DFT results

Formula & Space group & System & Method & Result \\
\hline
La$_3$AsO$_3$ & C2/m, monoclinic & - & r2SCAN & elastic shear modulus 30.9 GPa; modulus of elasticity 82.9 GPa; Poisson coefficient 0.34; ρ$_{calc}$ 6.06 g/cm3; bulk modulus 87.4 GPa; universal anisotropy factor A$_U$ 0.54 \\
SrLaCrO$_4$ & I4mm, tetragonal & - & r²SCAN+U and HSE06 & ε$_∞$ 4.39; ionic dielectric constant 16.6; real part of the refractive index 2.09; birefringence Δn 0.037; normal-incidence reflectivity from ε$_∞$ 0.125; clamped-ion polarisability 11.8 Å³ per formula unit \\
GeIBr & R$\bar{3}$m, rhombohedral & - & HSE06+D3 & calculated direct band gap 2.81 eV; bandgap calculated with spin–orbit coupling (SOC) 2.67 eV; ρ$_{calc}$ 4.94 g/cm3; energy relative to competing phases 13 meV atom⁻¹ \\
Mg30NiFeO32 & P4/mmm & at 300 K & r²SCAN+U & wavenumber below which vibrational modes carry 50% of the heat current 75 cm⁻¹; wavenumber below which vibrational modes carry 90% of the heat current 315 cm⁻¹ \\
MgFe$_3$Cr$_8$O$_{16}$ & P$\bar{4}$m2, tetragonal & for T = 300 K & r²SCAN+U & wavenumber below which modes carry 50% of the heat in a polycrystal with 100 nm grains 93 cm⁻¹; wavenumber below which modes carry 90% of the heat in a polycrystal with 100 nm grains 267 cm⁻¹ \\
stannite-type Cu$_2$CdSnTe$_4$ & - & V$_{\mathrm{Cu}}$ defect, at the chemical potential limit most favorable to the defect & r²SCAN+rVV10 with HSE06 band edges & energy of defect formation with the Fermi level at the gap centre 0.14 eV \\
Sr$_2$Mn$_3$(HPO$_4$)$_2$(PO$_4$)$_2$ & P2$_1$/c, monoclinic & - & r²SCAN+U & mean Bader charge on strontium atoms 1.71 e; mean Bader charge on manganese atoms 1.61 e; mean Bader charge on hydrogen atoms 0.66 e; mean Bader charge on phosphorus atoms 3.87 e; mean Bader charge on oxygen atoms -1.57 e \\
Sc$_2$TaCo$_2$ & Immm, orthorhombic & - & r2SCAN & Sc 3d PDOS at E$_F$ (states/eV/Sc atom) 0.43; Ta 5d PDOS at E$_F$ (states/eV/Ta atom) 0.76; Co 3d PDOS at E$_F$ (states/eV/Co atom) 0.49 \\
Rh2O3(II)-type Ga$_2$O$_3$ & - & for T = 300 K & r2SCAN & 100 × F$_{cubic}$/F$_{harmonic}$ at classical thermal displacements 13; percent of heat-carrying phonon scattering due to four-phonon processes 4; percentage contribution of tunneling to thermal conductivity 7 \\
Mg$_2$AuNi & P4/mmm, tetragonal & - & HISS & electronic DOS in a window of about ±0.2 eV centered on the Fermi energy 0.336 states/eV per atom; average electron speed at the Fermi level 9.526 10⁵ m/s \\
In$_2$Al$_2$SbAs$_3$ & P3m1, trigonal & - & GAM & average volume per atom 29.1 Å³/atom \\
Y$_4$P$_3$Se & I4/mmm, tetragonal & - & SevenNet-0 (machine-learned potential) & lowest optical-branch frequency at the BZ center (negative for an imaginary mode) 93.05 cm⁻¹ \\
Gd$_5$Y$_{11}$O$_{24}$ & P1, triclinic & - & r²SCAN and HSE06 & ε$_∞$ 3.61; ionic dielectric constant 9.42; real part of the refractive index 1.90; birefringence Δn 0.001; normal-incidence reflectivity from ε$_∞$ 0.096; clamped-ion polarisability 67.5 Å³ per formula unit \\
Sr$_2$AgAu & P2$_1$/m, monoclinic & - & r2SCAN & elastic stiffness constant C$_{44}$ 19.8 GPa; elastic stiffness constant C$_{55}$ 15.7 GPa; elastic stiffness constant C$_{66}$ 21.4 GPa; elastic stiffness constant C$_{15}$ -0.8 GPa; elastic stiffness constant C$_{25}$ -0.9 GPa; elastic stiffness constant C$_{35}$ 2.4 GPa \\
CaPd$_4$In & F$\bar{4}$3m, cubic & - & r2SCAN & wavelength at the reflectance minimum 610 nm; dip reflectivity R$_{dip}$ 61 % \\
F-43m ZnS(110) on I-42d CuGaSe2(110) & - & - & r²SCAN+rVV10 with HSE06 band edges & VBO (ZnS − CuGaSe$_2$) -1.26 eV \\
NiFe$_2$Ti$_3$(PO$_4$)$_6$ & P1, triclinic & - & r²SCAN+U & energy above the ground-state hull 18 meV atom⁻¹; ρ$_{calc}$ 3.36 g/cm3 \\
Sr$_2$HfTe$_4$ & Pbam, orthorhombic & - & r²SCAN+rVV10 & net spin moment 0.00 μ_B/atom \\
AgIn4F12 & I4/mmm & - & r2SCAN & hyperbolic spectral bandwidth Δ(ħω) 0.00 eV; average interband dielectric loss factor ε″ over the 800–2500 nm band 0.29 \\
Ba2ZrTiO6 & Fm-3m & (210) surface, ending in half a plane of Ba2O2 over ZrTiO4, from the bulk band edges & r2SCAN & valence band maximum below the vacuum level 5.19 eV \\
KMgRuCl$_6$ & P312, trigonal & - & HSE06 & calculated energy gap 2.16 eV \\
C12H12Br2CuN2 & C2/c & - & r²SCAN+rVV10 & energy above the ground-state hull 189 meV atom⁻¹; crystal binding energy relative to isolated atoms 4.84 eV per atom; ρ$_{calc}$ 2.24 g/cm3 \\
Hf8Pd3Ag & P4/mmm & - & r2SCAN & CIE 1976 lightness 79; CIE 1976 a* coordinate 1; CIELAB yellow-blue coordinate b* 1; chroma (C*$_{ab}$) 2 \\
SiAsS3 & C2/m & - & r²SCAN+SOC & undoped electrical conductivity over relaxation time at 900 K 8e-05 ×10¹⁸ per Ω m s \\
Ba$_3$Sr$_9$Al$_4$O$_{16}$F$_4$ & P422, tetragonal & - & r2SCAN & shortest Al–O bond length 1.78 Å; shortest Sr–O bond length 2.48 Å; shortest Sr–F bond length 2.55 Å; shortest Ba–F bond length 2.78 Å \\
TiSn$_9$O$_{20}$ & C2/m, monoclinic & for T = 300 K & r2SCAN & phonon thermal conductivity in the a direction inside one 100 nm grain 14 W m-1 K-1; single-grain lattice thermal conductivity κ$_l$ (b axis, 100 nm grain) 13 W m-1 K-1; single-grain lattice thermal conductivity κ$_l$ (c axis, 100 nm grain) 12 W m-1 K-1 \\
Ti$_5$Ir$_6$Zn & Immm, orthorhombic & - & r2SCAN & DOS at the Fermi level 0.72 per eV per atom \\
CuBS$_2$ & I$\bar{4}$2d, tetragonal & B 1s level & HSE06 & E$_B$ referred to the valence-band maximum (VBM) 189.66 eV \\
GaNH$_2$ & P3m1, trigonal & - & r²SCAN+rVV10 & E$_{form}$ -0.36 eV per atom \\
FeCo (110) (Pm$\bar{3}$m) with an Al (110) (Fm$\bar{3}$m) overlayer & - & - & r²SCAN+rVV10 & ideal work of separation 3.66 J m⁻²; shortest nearest-neighbour distance across the interface 2.40 Å; ΔΦ (Al relative to FeCo) -0.776 eV \\
Mg$_8$PdGa$_2$ & C2/m, monoclinic & - & r2SCAN & product of resistivity and electron mean free path along the least favourable axis 20.0 ×10⁻¹⁶ Ω m² \\
Nb$_2$IrPtSi$_2$ & Pmc2$_1$, orthorhombic & 1/1 superlattice & PET-OMat-S (machine-learned potential) & Debye temperature Θ$_D$ from the average sound velocity 402.1 K \\